First-principles data

PBE+D3 predicts that MgVO2 (C2/m) has a formation energy of -2.22 eV/atom.

GGA-PBEsol gives Al3P2As (P3m1) (uniaxially strained by -1.5% along [0001]) an energy relative to the unstrained cell of 2.117 meV/atom and a uniaxial stress, positive in tension of -2.083 GPa.

GGA-PBE predicts that B1 sodium fluoride (pressurized to 1.5 GPa) has a mean electron effective mass of 0.56 m_e.

r²SCAN+rVV10 predicts that BiScGeTe4 (C2/m) has a calculated least direct gap of 0.65 eV.

PET-OMat-S (machine-learned potential) gives HfZr2CN2 (P-3m1) a volume of 12.3 Å³/atom.

r²SCAN+rVV10, from the Fermi surface gives Ba2AcAu3Si3 (P6_3/mmc) a mean plasma frequency of 3.85 eV.

LDA predicts that a neutral Zr vacancy (VZr) (site 2 of 2) in ordered ZrSi0.5Ge0.5O4 (I-4) (calculated in a cell of 24 atoms) has a net spin moment of the cell of 4 μB and a largest spin moment on one atom of 0.724 μB.

EAM (force field) gives ZrTaCu2 (P-6m2) (remark: doubtful: it relaxed to a cell whose proportions differ from the given one's by over 8%) a lowest optical phonon at the zone centre (negative if imaginary) of 53.75 cm⁻¹.

GGA-PBE predicts that CuWPN4 (I-4) has a net magnetic moment of 0.00 μB/atom.

r²SCANh predicts that ilmenite-type magnesium metastannate (R-3) has a volume of 11.2 Å³/atom.

r²SCAN predicts that Pb2Pd5Se6 (R-3m) has a density of 8.41 g/cm³, an energy above competing phases of 96 meV/atom, a cohesive energy of 3.54 eV/atom and a states at Fermi level of 0.50 per eV per atom.

r²SCAN+D4 gives zirconium oxysulfate (ZrO(SO4)) (C2/c) a calculated least direct gap of 3.92 eV.